[HSE06] CaSn2F6 in C2/c: calculated band gap = 4.5 eV
[r2SCAN + spin-orbit coupling] monoclinic Sr2Ca3Sb4 in P21/c (remark: The undoped crystal's own electrons and holes change the coefficient by 10 μV/K or more up to 10¹⁸ per cm³ at 300 K, up to 10²⁰ at 600 K and up to 10²⁰ at 900 K, and the second set's often at heavier doping and lower temperature too. Those values, of which some even have their sign reversed, hang on the gap, and on giving electrons and holes the same relaxation time. r2SCAN usually makes a gap too narrow. HSE06 gives these bands a gap of 0.52 eV): thermoelectric power of the undoped crystal at room temperature = -76 μV/K, thermoelectric power of the undoped crystal at 600 K = -88 μV/K, thermoelectric power of the undoped crystal at 900 K = -93 μV/K
[r2SCAN] tetragonal IrCu8 in I4/mmm: unscreened Drude ħω_p = 5.58 eV, minimum Drude plasma frequency over polarization directions = 5.36 eV, Q_LSP (−ε′/ε″) at 633 nm = 0.53, αs (opaque sample) = 33 %, visible light transmittance of a 10 nm film = 23 %, width of the energy range where the principal components of Re ε differ in sign = 0.00 eV
[r2SCAN+rVV10] ZnAl2TiS6 in Imma, no spin: ΔHf = -1.3 eV/atom
[r2SCAN] trigonal SrLa2Ru in P-3m1: position of the reflectivity dip = 430 nm, dip reflectance = 44 %
[HSE06] orthorhombic BaAg2SiTe2S2 in Fmm2: calculated band gap = 1.7 eV
[r2SCAN] rhombohedral Ca2RhZn3 in R-3m: interband ε2 at 0.5 eV = 82, interband ε2 at 0.75 eV = 46, interband ε2 at 1 eV = 29, interband ε2 at 1.25 eV = 28, interband ε2 at 1.5 eV = 21, interband ε2 at 2 eV = 13
[PBEsol] Zr5NiSn3 in P63/mcm, (0001) surface, no spin: WF = 3.6 eV
[r2SCAN] Ba2Ni2Sn2N in C2/m: single-crystal elastic constant C11 = 53.9 GPa, single-crystal elastic constant C12 = 36.5 GPa, single-crystal elastic constant C13 = 28.2 GPa, single-crystal elastic constant C22 = 95.4 GPa, single-crystal elastic constant C23 = 41.1 GPa, single-crystal elastic constant C33 = 89.3 GPa
[r2SCAN+rVV10] Ar(100) on top of SrBi2Ta2O9(100): work of separation = 0.163 J/m2, smallest cross-interface atomic separation = 3.26 Å, interfacial dipole energy = -0.375 eV
[r2SCAN] monoclinic K3Eu(AsO4)2 in P21/m: ΔHf = -2.1 eV/atom
[r2SCAN] ScZr9In2 in P4/mmm: L* (CIELAB colour) = 80, a* = 4, CIELAB b* = 3, CIELAB chroma = 5